Compound; Space group; Method; Remark; Enthalpy of formation [eV/atom]
triclinic K2EuSi4O10; P-1; DFT-r2SCAN; -; -2.93
tetragonal intermetallic Ti3Ni2Pd; P4/mmm; DFT-r2SCAN; -; -0.40
monoclinic rubidium copper magnesium bromide (Rb3CuMg2Br9); C2/m; r2SCAN+rVV10; -; -1.54
monoclinic intermetallic Mg16MnAl12; Cm; DFT-r2SCAN; -; -0.02
orthorhombic iron fluoride (FeF4); Fdd2; r2SCAN+U; -; -2.07
tetragonal Ta4GeB; P4/mcc; DFT-r2SCAN; -; -0.52
hexagonal rubidium lithium antimonide (Rb5LiSb2); P63/mmc; r2SCAN+rVV10; -; -0.54
Tl2USe2S2; Immm; r2SCAN+rVV10; -; -0.85
KGdThTe6; Amm2; r2SCAN+rVV10; -; -1.21
monoclinic Si2H7NS; Cc; r2SCAN+rVV10; -; -0.24
tetragonal Y2Ni4GeAs3; P-4m2; DFT-r2SCAN; doubtful: it includes the strain energy of another functional's geometry; -0.85
PdIr7Si4; I-42m; mBEEF; -; -0.50